Calculated properties

According to r2SCAN, the Ba-Sr-Ni compound BaSr4Ni (C2/c) has a ħω_p of 1.51 eV, an RMS Fermi velocity of 2.26 ×10⁵ m/s, a bulk resistivity × electron mean free path of 54.7 ×10⁻¹⁶ Ω m², a smallest principal plasma frequency of 1.28 eV, a maximum Drude plasma frequency of 1.81 eV and a ρ × λ (best axis) of 39.5 ×10⁻¹⁶ Ω m². At the PBEsol level, the Nb-Mn-Fe-In compound Nb3Mn7FeIn (P3m1) shows a DOS within ~0.4 eV of E_F of 1.234 states/eV per atom. At the r2SCAN level, the (102) surface of CdSiAsP (I212121) shows an E_vac − E_VBM of 5.44 eV. At the PBEsol level, silver thioarsenate (Ag3AsS4) (Pmn21) (+4.5% shear strain between [100] and [010]) (remark: doubtful: the gap is so narrow that the bands may be inverted) shows a hole conductivity effective mass (directional harmonic mean) of 0.226 m_0. According to HSE06, ordered Rb0.75Li0.25Si (Pnma) has a theoretical E_gap of 1.96 eV. At the r2SCAN level, La2IrAgIn (P21/m) shows an imaginary part of the interband dielectric function at 3 eV of 13 and an imaginary part of the interband dielectric function at 5 eV of 7.6. At the r2SCAN level, ordered Hf0.5Zr0.5O2 (P21/c) shows a K_0 of 220 GPa. At the r2SCAN+SOC level, the (110) surface plane of Zr-Ag compound Zr2Ag3 (I4/mmm) (7.1 Å film) shows a DOS within ~0.2 eV of E_F of 0.894 states/eV per atom. At the r2SCAN+U+rVV10 level, RbCuFeBr5 (P1) shows an occupation n_4p per Br atom of 5.6 and a DOS-weighted average of E − E_VBM over occupied Br 4p states of -2.21 eV. At the r2SCAN0, of the electrons alone, at long wavelengths level, the barium lutetium oxide BaLu2O4 (Pnma) shows a birefringence δ of 0.026 and a real part of the refractive index of 1.930. According to r2SCAN+rVV10 with HSE06 band edges, S-site F (F(S)) in Cd3SeS2 (Fdd2) (site 8a at 0 0 0.63, in the growth that favours it most) (remark: further charges may be stable) has an energy of formation for net charge +1 with the electron chemical potential at the VBM of -0.44 eV and an energy of formation for net charge -1 with the electron chemical potential at the VBM of 3.20 eV. At the r2SCAN level, Sr3Pm2PuN6 (C2/m) (remark: 4f levels left out) shows an energy above the convex hull of 3 meV per atom, a ρ of 7.23 g cm⁻³ and a net magnetic moment excluding 4f moments of 2 μB per formula unit. At the HSE06 with r2SCAN's spin-orbit shift level, the 2D heterostructure HfSeS/MoxW1−xS2 (x = 0.5) shows a theoretical bandgap of Mo0.5W0.5S2 of 2.05 eV and a theoretical bandgap of HfSeS of 1.41 eV. At the PBEsol+SOC level, UCo4Sn (F-43m) (+0.5% uniaxial strain along [111]) shows a DOS within ~0.2 eV of E_F of 1.227 states/eV per atom, a strain energy per atom of 0.224 meV per atom and a stress along the uniaxial loading direction (positive for tension) of 1.023 GPa. According to r2SCAN+rVV10, the lithium silver bromide LiAgBr3 (Cc) has a maximum ρλ over the transport axes of 73.0 ×10⁻¹⁶ Ω m². At the r2SCAN+rVV10 level, C17H11N3 (P-1) shows an energy above the convex hull of 233 meV per atom, a cohesive energy per atom of 5.45 eV atom⁻¹ and a ρ of 1.42 g cm⁻³. According to PBEsol, the magnesium aluminum oxide Mg5Al16O3 (I4/mmm) has a K_0 of 79 GPa. According to r2SCAN+rVV10, Ca8AuSb5 (I-4) has a bandgap pressure coefficient α_P of -16.9 meV/GPa, a theoretical hydrostatic deformation potential of the gap (dE_g/dlnV) of 0.70 eV, a theoretical volume deformation potential of the minimum direct band gap of 0.56 eV and a K of 41.7 GPa. According to r2SCAN+rVV10, the silver mercury indium selenide AgHgInSe3 (C2221) has a K_0 of 39 GPa. According to r2SCAN+U, FeScF5 (P21/c) has a C44 of 22.4 GPa, a C55 of 24.0 GPa, a C66 of 56.3 GPa, a C15 of -1.6 GPa, a C25 of 7.8 GPa and a C35 of -18.6 GPa. According to r2SCAN+U, ZnMnSi2O6(110) surface (C2/c) (top layer O, then Mn) has an out-of-plane displacement of outer oxygen atoms (positive away from the slab centre) of 0.04 angstrom. According to r2SCAN, the Sr-Rh-Zn compound Sr4Rh2Zn3 (C2/m) has a real dielectric function ε_1(633 nm) of -2.9 and an absorptive part ε_2 of the complex permittivity for 633 nm light of 9.7. According to r2SCAN+rVV10, Sr3AsN (Pm-3m) has a Sr–N nearest-neighbor distance of 2.53 angstrom and a Sr–As nearest-neighbor distance of 3.58 angstrom. According to r2SCAN+rVV10, the NaCl(110)/Rh(111) interface (remark: this method failed a lab check: a work of adhesion's change between two substrates) has a reversible work per unit area to separate the interface into two free surfaces of 0.67 J/m², an adhesion energy W_ad (capped at twice the metal's surface energy) of 0.67 J/m² and a Young's contact angle of 138 deg. According to r2SCAN with HSE06 band edges, P-site Ge (Ge(P)) in magnesium phosphide MgP2 (P43212) (site 8b at 0.2 0.72 0.44) has a trap level E_t − E_v (+/0) of 0.43 eV, a trap depth E_c − E_t (+/0) of 1.72 eV, a trap level E_t − E_v (0/−) of 1.18 eV and a trap depth E_c − E_t (0/−) of 0.98 eV. According to r2SCAN+rVV10, cubic GaN(110) with a Rb3AuO(110) overlayer has a work per unit area to separate the interface into two free surfaces of 1.22 J/m², a shortest film–substrate distance of 1.86 angstrom and an interfacial dipole of -4.18 eV. At the r2SCAN level, the silver copper indium fluoride Ag2CuInF6 (P21/c) shows a V_zz(Ag) of 2.53 ×10²¹ V/m², a η_Q(Ag) of 0.98, a V_zz(Cu) of 3.38 ×10²¹ V/m², a η_Q(Cu) of 0.15, a Cu NQCC (absolute value) of 18.0 MHz and a Cu NQR frequency ν_NQR (highest line) of 9.03 MHz. At the B1WC level, Y2ScAg3O6 (C2/m) shows a theoretical E_gap of 3.63 eV. At the HSE06 with spin–orbit coupling level, free holes in calcium silver tin sulfide CaAg2SnS4 (I-42m) shows a 600 K Seebeck coefficient when doped to 1e+18 carriers per cubic centimeter of 734 μV/K, a 600 K Seebeck coefficient when doped to 1e+19 carriers per cubic centimeter of 536 μV/K, a 600 K Seebeck coefficient when doped to 1e+20 carriers per cubic centimeter of 342 μV/K and a 600 K Seebeck coefficient when doped to 1e+21 carriers per cubic centimeter of 167 μV/K. According to r2SCAN, Sr2YBiO6 (R-3) has a bandgap pressure coefficient α_P of 50.6 meV/GPa, a theoretical hydrostatic deformation potential of the gap (dE_g/dlnV) of -6.39 eV, a theoretical volume deformation potential of the minimum direct band gap of -7.03 eV and a K of 126 GPa. According to r2SCAN, the Ru-Ir-Ga compound Ru3IrGa4 (Pmmm) has a theoretical E_gap of 0.00 eV. At the r2SCAN+rVV10 level, gold(I) fluoride (AuF) (Pnma) shows an average Bader volume per Au atom of 17.9 Å3 and an average Bader volume per F atom of 11.4 Å3.